First-principles data

- wurtz-kesterite Ag2CdSnS4: r2SCAN+rVV10 (remark: without LO-TO splitting) highest zone-center phonon frequency 349 cm-1
- Ag2ZnSnS4 [I-42m], Sn 3d core level, reference: white tin, in space group 141: r²SCAN binding energy from the valence band top 486.15 eV, binding energy shift 1.25 eV, initial state part of the shift 0.35 eV, screening part of the shift 0.90 eV